DFT results

compound & symmetry & theory & result \\
\hline
double perovskite Ca2TiSiO6 & - & PBEsol & volume of the unit cell 404.3 Å³; number of atoms in the cell 40 \\
Nb3PdS6 & R-3 & r²SCAN & volume of the unit cell (hexagonal axes, Z = 3) 555.9 Å³ \\
CdZnSe2 & P-4m2 & PBE & volume of the unit cell 106.0 Å³; number of atoms in the cell 4 \\
EuMg3(BF4)8 & P1 & r²SCAN+rVV10 & volume of the unit cell (Z = 1) 505.1 Å³ \\
BaGaSb & P3m1 & r²SCAN & volume of the unit cell 97.24 Å³; number of atoms in the cell 3; volume per atom 32.41 Å³ \\
ScZr2Sn & P4/mmm & r²SCAN & volume of the unit cell (4 atoms) 89.32 Å³ \\
Co2Cu5Ni & P2/m & MACE-MPA-0 (machine-learned potential) & volume of the unit cell 92.14 Å³; number of atoms in the cell 8 \\
Zr2Mo2I5Cl9 & P1 & r²SCAN+U & volume of the unit cell 639.0 Å³; number of formula units Z 1 \\
Ge2BiSb3Se8 & R3m & LDA & volume of the unit cell (hexagonal axes, Z = 3) 1047 Å³ \\
rock-salt SrSe & Fm-3m & r²SCAN-L & volume of the unit cell (Z = 4) 244.7 Å³ \\
NaScS2 & R-3m & PBEsol & volume of the unit cell (hexagonal axes) 235.8 Å³; number of formula units Z 3 \\
Ca6AlP5 & P6_3/mcm & r²SCAN & volume of the unit cell 657.1 Å³; number of atoms in the cell 24 \\
HgPtCl6 & C2/m & r²SCAN+D3(BJ) & volume of the unit cell 393.3 Å³; number of formula units Z 2 \\
Cs2LiVO4 & Cmc2_1 & r²SCAN+rVV10 & volume of the unit cell (Z = 4) 588.2 Å³; volume per atom 18.38 Å³ \\
Li2Cr3BiO8 & R-3m & PBE+U & volume of the unit cell (hexagonal axes) 486.8 Å³; number of formula units Z 3 \\
TlCoCl3 (thallium cobalt trichloride) & P6_3/mmc & r²SCAN+U+rVV10 & volume of the unit cell 238.1 Å³; number of formula units Z 2 \\
Ti4RhAu & P4/mmm & r²SCAN+SOC & volume of the unit cell (Z = 1) 96.52 Å³; volume per atom 16.09 Å³ \\
LiUVO6 & P2_1/c & r²SCAN & volume of the unit cell (Z = 4) 499.7 Å³ \\
Ta3Nb & Fm-3m & r²SCAN & volume of the unit cell 288.8 Å³; number of formula units Z 4 \\
KTbS2 & R-3m & PBEsol & volume of the unit cell (hexagonal axes, Z = 3) 302.9 Å³ \\
NbV3 & Fm-3m & PET-OMAD-S (machine-learned potential) & volume of the unit cell 225.5 Å³; number of atoms in the cell 16 \\
In4P3Sb & Pmm2 & HISS+SOC & volume of the unit cell (8 atoms) 217.7 Å³ \\
CaCdPF & P4/nmm & r²SCAN+rVV10+SOC & volume of the unit cell 145.1 Å³; number of atoms in the cell 8 \\
RuCu & P4mm & PET-OMat-S (machine-learned potential) & volume of the unit cell (6 atoms) 78.18 Å³ \\